First-principles data

HSE06+BSE predicts that C7H9N (C2/c) (at 3 GPa) has a ground-state direct-exciton binding energy of 2.145 eV, an optical gap (lowest bright exciton) of 3.841 eV and a refractive index at λ = 589 nm from the Bethe–Salpeter equation of 1.934.

G0W0+BSE predicts that TlPF6 (R-3m) has a ground-state direct-exciton binding energy of 1.733 eV, an optical gap (lowest bright exciton) of 8.453 eV and a refractive index at λ = 589 nm from the Bethe–Salpeter equation of 1.467.

HSE06+BSE gives Cl6LiRbSn (No. 149) (at 2 GPa) a ground-state direct-exciton binding energy of 1.727 eV, an optical gap (lowest bright exciton) of 3.199 eV and a refractive index at λ = 589 nm from the Bethe–Salpeter equation of 1.882.

HSE06+BSE gives Ca2Ti2SnO8 (C2/m) (+3% uniaxial strain along [001], other dimensions held) a ground-state direct-exciton binding energy of 1.042 eV, an optical gap (lowest bright exciton) of 3.807 eV and a refractive index at λ = 589 nm from the Bethe–Salpeter equation of 2.152.